First-principles data

hexagonal TiCrP (P-62m, no. 189) by DFT-r2SCAN => vibrational contribution to the entropy at 50 K 1.5 J/(mol K), vibrational contribution to the entropy at 100 K 10.5 J/(mol K), vibrational contribution to the entropy at 200 K 37.5 J/(mol K), vibrational contribution to the entropy at 298 K 60.9 J/(mol K), vibrational contribution to the entropy at 600 K 108.6 J/(mol K), vibrational contribution to the entropy at 1000 K 145.8 J/(mol K)